Simulation summary

crystal, symmetry, functional, result
nickelaustinite (CaNi(AsO₄)(OH)), -, r²SCAN+U, hole mass (along a) 0.96 m_e
C₁₅H₁₀Cl₃NO₂, "P-1, triclinic", r²SCAN+rVV10, hole mass (along a) 10 m_e
MgFeGeO₄, "Imma, orthorhombic", r²SCAN+U, hole mass (along c) 5.0 m_e; hole mass (along b) 14 m_e; hole mass (along a) 21 m_e
Ca₃Zn(SeO₃)₄, "I4₁/a, tetragonal", r2SCAN, hole mass (in the ab plane) 3.6 m_e; hole mass (along c) 15 m_e